First-principles data

According to r2SCAN meta-GGA, CuInNiTi in F$\bar{4}$3m, no. 216 has an optical absorption per unit volume of a small spherical particle in water between 400 and 700 nm of 11 μm²/μm³ and an optical absorption per unit volume of a small spherical particle in water between 700 and 1350 nm of 6.2 μm²/μm³.

According to r2SCAN meta-GGA, cubic sodium thioantimonate has a wavenumber of the highest-lying longitudinal polar phonon of 398 cm-1.

According to r2SCAN meta-GGA, Gd$_2$O$_9$W$_2$ in P2$_1$/c, no. 14 has a convex hull distance ΔE$_{hull}$ of 0.0 meV/atom, an energy of cohesion of 6.79 eV per atom, a mass density of 8.51 g cm⁻³ and a formation enthalpy with spin-orbit coupling of -2.970 eV per atom. When it is measured, the formation enthalpy is -3795 kJ/mol (298 K).

At the r2SCAN+rVV10 with HSE06 band edges level, a CuAlSe$_2$(110) (I$\bar{4}$2d)/Si$_3$N$_4$(10$\bar{1}$0) (P31c) junction shows a valence-band edge of CuAlSe$_2$ above that of Si$_3$N$_4$ of 0.674 eV and a conduction-band edge of CuAlSe$_2$ above that of Si$_3$N$_4$ of -3.16 eV.